We ran PBE on ThV2Ge2C (space group P4/mmm) and found that its volume of the unit cell is 94.74 Å³ and its number of atoms in the cell is 6.